Calculated properties

| Compound | Symmetry | Theory | Result |
|---|---|---|---|
| La8Ge3AsTe4 | R-3m | r2SCAN+rVV10 | DOS-weighted average of E − EF over occupied Ge 4p states -1.18 eV; 4s orbital population per As atom (occupied states) 1.5; DOS-weighted average of E − EF over occupied As 4s states -10.31 eV; 4p orbital population per As atom (occupied states) 3.8; DOS-weighted average of E − EF over occupied As 4p states -2.31 eV; 5s orbital population per Te atom (occupied states) 1.6 |
| HfTeS | P3m1 | r2SCAN+rVV10 | DOS-weighted average of E − EF over occupied S 3p states -4.30 eV |
| Y6ScTe8 | Fm-3m | r2SCAN+rVV10 | DOS-weighted average of E − EF over occupied Te 5p states -4.25 eV |
| GaAlBi | P-1 | r²SCAN | DOS-weighted average of E − EF over occupied Bi 6s states -10.76 eV; 6p orbital population per Bi atom (occupied states) 3.0; DOS-weighted average of E − EF over occupied Bi 6p states -2.80 eV |